* GaMg6Si2 (01-13) surface in #164: DFT-r2SCAN electron work function 3.9 eV
* CdHo2Ge2 (110) surface in #127, Ho-terminated, with 2 Cd beneath: DFT-r2SCAN electron work function 3.5 eV
* MgCa3Sr4 (100) surface in #123, terminated by half a layer of Sr, with Ca3Mg beneath: DFT-r2SCAN electron work function 2.7 eV
* Mg2BiAg3O6 (11-20) surface in #167: DFT-r2SCAN electron work function 5.4 eV
* BaIn2P2 in P63/mmc, (10-11) surface, ending in half a plane of BaIn2 over In: r2SCAN+rVV10 electron work function 2.8 eV
* Ru2MgO6 (10-11) surface in #150, terminated by O (out of RuO3), with Ru beneath: DFT-r2SCAN electron work function 6.0 eV
* ZnNi3Sc2 (10-10) surface in #194, film thickness 4.3 Å: DFT-r2SCAN electron work function 3.5 eV
* AuPd4B (20-1) surface in #15: DFT-r2SCAN electron work function 5.2 eV
* Ga4Au2Sr3 (010) surface in #12, film thickness 4.5 Å: DFT-HSE06 electron work function 2.7 eV
* RhMgLa (001) surface in #62, RhMgLa-terminated, with Mg beneath: DFT-r2SCAN electron work function 2.8 eV
* LaPtGa2Al in Imm2, (001) surface, ending in half a plane of La over Pt: DFT-r2SCAN electron work function 2.1 eV
* Ti2Na2Sb2O (103) surface in #139, terminated by half a layer of Ti, with Na beneath: DFT-r2SCAN electron work function 3.2 eV
* ZnCr2N3 in Immm, (001) surface: DFT-r2SCAN electron work function 4.2 eV
* FeSb2 in Pnnm, (010) surface: DFT-r2SCAN electron work function 4.8 eV